Calculated properties

According to HSE06 hybrid DFT, lanthanum copper oxytelluride (LaCuOTe) in P4/nmm, no. 129 has a unit-cell volume (8 atoms) of 164.3 Å³.

At the r2SCAN meta-GGA level, LaNiCuSi2 in P4/nmm, no. 129 shows a unit-cell volume (Z = 2) of 165.0 Å³ and a volume per atom of 16.50 Å³.

At the DFT (PBE) level, Mg2ZnO3 in P-3m1, no. 164 shows a unit-cell volume (6 atoms) of 58.72 Å³.

At the r2SCAN meta-GGA level, LiSr4CuNi2N4 in Fmmm, no. 69 shows a unit-cell volume (48 atoms) of 825.1 Å³.